Crystal & Symmetry & System & Method & Remark & Result \\
\hline
beta-Ga2O3 & C2/m & Li on Ga's site next to a vacancy of O & HSE06 & - & net spin moment (charge +2) 2 μB; net spin moment (charge +1) 1 μB; net spin moment (charge 0) 0 μB; net spin moment (charge -2) 0 μB \\
zinc-blende cadmium telluride & F$\bar{4}$3m & P–P defect pair (P$_{\mathrm{Te}}$–P$_{\mathrm{Te}}$) & HSE06 & - & net spin moment (charge +2) 0 μB; net spin moment (charge -2) 0 μB \\
low quartz (silicon dioxide) & - & O–C defect pair (O$_{\mathrm{i}}$–C$_{\mathrm{Si}}$) & HSE06 & - & net spin moment (charge +1) 1 μB; net spin moment (charge 0) 0 μB \\
diamond-cubic germanium & - & F–In defect pair (F$_{\mathrm{i}}$–In$_{\mathrm{Ge}}$) & HSE06 & - & net spin moment (charge 0) 0 μB; net spin moment (charge -2) 0 μB \\
zinc-blende gallium(III) arsenide & F$\bar{4}$3m & vacancy–Si defect pair (V$_{\mathrm{Ga}}$–Si$_{\mathrm{As}}$) & HSE06 & Si_As–v_Ga can rearrange into a lower defect & net spin moment (charge -2) 0 μB; net spin moment (charge -3) 1 μB \\
cubic yttria & Ia$\bar{3}$ & N replacing O & HSE06 & - & net spin moment (charge +4) 1 μB; net spin moment (charge +2) 1 μB; net spin moment (charge 0) 1 μB; net spin moment (charge -1) 0 μB \\
rutile stannic oxide & - & H–vacancy defect pair (H$_{\mathrm{i}}$–V$_{\mathrm{Sn}}$) & HSE06 & v_Sn–H_i can rearrange into a lower defect & net spin moment (charge -2) 1 μB; net spin moment (charge -3) 0 μB \\
A-lanthana & - & La monovacancy & HSE06 & the host may rearrange around v_La(-1) & net spin moment (charge -1) 0 μB \\
3C-silicon carbide & - & vacancy–B defect pair (V$_{\mathrm{Si}}$–B$_{\mathrm{C}}$) & HSE06 & B_C–v_Si(-1) can rearrange into a lower defect & net spin moment (charge -1) 2 μB \\
monoclinic hafnia & P2$_1$/c & Sr–Si defect pair (Sr$_{\mathrm{Hf}}$–Si$_{\mathrm{Hf}}$) & HSE06 & the host may rearrange around Si_Hf–Sr_Hf(+1); a lower state of Si_Hf–Sr_Hf(+1) may be missing & net spin moment (charge +1) 1 μB \\
CuAu-I ordered InGaAs$_2$ & - & vacancy–Te defect pair (V$_{\mathrm{In}}$–Te$_{\mathrm{As}}$), ordered alloy & HSE06 & - & net spin moment (charge 0) 2 μB; net spin moment (charge -1) 1 μB; net spin moment (charge -2) 0 μB \\
monoclinic zirconium dioxide & - & H–vacancy defect pair (H$_{\mathrm{i}}$–V$_{\mathrm{Zr}}$) & HSE06 & the host may rearrange around v_Zr–H_i(0) & net spin moment (charge 0) 1 μB \\
HZO & Pc & H–W defect pair (H$_{\mathrm{i}}$–W$_{\mathrm{Hf}}$), ordered alloy & HSE06 & - & net spin moment (charge +3) 0 μB; net spin moment (charge +2) 1 μB; net spin moment (charge +1) 2 μB; net spin moment (charge 0) 1 μB; net spin moment (charge -1) 2 μB; net spin moment (charge -2) 1 μB \\
wurtzite AlN & P63mc & Mg on Al's site next to Zn on Al's site & HSE06 & - & net spin moment (charge 0) 2 μB; net spin moment (charge -1) 1 μB; net spin moment (charge -2) 0 μB \\
cubic gallium(III) phosphide & - & S–Mg defect pair (S$_{\mathrm{P}}$–Mg$_{\mathrm{Ga}}$) & HSE06 & - & net spin moment (charge 0) 0 μB \\
zinc telluride & F$\bar{4}$3m & H–P defect pair (H$_{\mathrm{i}}$–P$_{\mathrm{Te}}$) & HSE06 & - & net spin moment (charge 0) 0 μB; net spin moment (charge -2) 0 μB \\